1. CuBa2Si2O7 in P-421m: r²SCAN 2p-projected electron count per O site in the occupied bands 5.3, oxygen 2p band centre (filled states only, valence band top at zero) -2.90 eV
2. SnMnTl2Se4 in I-42m: r²SCAN+rVV10 6s-projected electron count per Tl site in the occupied bands 1.8, thallium 6s band centre (filled states only, valence band top at zero) -4.65 eV, 6p-projected electron count per Tl site in the occupied bands 1.0, 3d-projected electron count per Mn site in the occupied bands 5.3, manganese 3d band centre (filled states only, valence band top at zero) -2.86 eV, 5s-projected electron count per Sn site in the occupied bands 1.3
3. BaNa5Br7 in Cmcm: r²SCAN+rVV10 5p-projected electron count per Ba site in the occupied bands 6.0, barium 5p band centre (filled states only, valence band top at zero) -11.09 eV, 4p-projected electron count per Br site in the occupied bands 5.8, bromine 4p band centre (filled states only, valence band top at zero) -0.99 eV
4. GaV2Ti2 in C2/m: r²SCAN 3d-projected electron count per Ti site in the occupied bands 2.9, centre of gravity of the occupied Ti 3d states with respect to the Fermi energy -1.62 eV, 3d-projected electron count per V site in the occupied bands 3.9, centre of gravity of the occupied V 3d states with respect to the Fermi energy -1.54 eV, 4s-projected electron count per Ga site in the occupied bands 1.2, centre of gravity of the occupied Ga 4s states with respect to the Fermi energy -6.89 eV